Computed values

According to r2SCAN meta-GGA, Cs$_2$KEuF$_6$ [Fm-3m, No. 225] has an energy above hull of 0.0 meV/atom, a cohesive energy of 4.35 eV/atom and a density of 4.38 g/cm³.
Measurements on Pb3O2(CO3) (Pnma) find a formation enthalpy of -273 kcal/mol (298 K). At the r2SCAN+rVV10 level, Pb3O2(CO3) [Pnma] shows an energy above hull of 9 meV/atom, a cohesive energy of 4.89 eV/atom, a density of 8.30 g/cm³ and a formation energy with spin-orbit coupling of -1.332 eV/atom.
According to r2SCAN+rVV10, LiAgIn2I4 [P2/m] has an energy above hull of 79 meV/atom, a cohesive energy of 2.60 eV/atom, a density of 5.28 g/cm³ and a formation energy with spin-orbit coupling of -0.601 eV/atom.
According to r2SCAN+U, V$_2$F$_7$ [C2/c, No. 15] has an energy above hull of 7 meV/atom and a density of 3.03 g/cm³.